Calculated properties

Zr2Ta2Rh (space group I4/mmm) by PBEsol → conventional cell volume (10 atoms) 182.0 Å³, volume per atom 18.20 Å³
Ti2Co3Al3 (space group P4mm) by EAM (force field) → conventional cell volume 117.7 Å³, number of atoms in the cell 8
YSbSe2 (space group R-3m) by r2SCAN+rVV10 → conventional cell volume (hexagonal axes) 681.1 Å³, number of atoms in the cell 24, volume per atom 28.38 Å³
orthorhombic WTa (space group #65) by MS2 → conventional cell volume (4 atoms) 65.76 Å³
K2BiNbO6 (space group Fm-3m) by MACE-MPA-0 (machine-learned potential) → conventional cell volume 576.0 Å³, number of formula units Z 4
monoclinic PdIrGe<sub>2</sub> (space group #4) by PBE → conventional cell volume (Z = 2) 123.5 Å³
M'-YTaO4 (space group P2/c) by r²SCAN → conventional cell volume (12 atoms) 147.2 Å³, volume per atom 12.27 Å³
HgSe (space group Pmn21) by PBEsol → conventional cell volume 320.2 Å³, number of formula units Z 6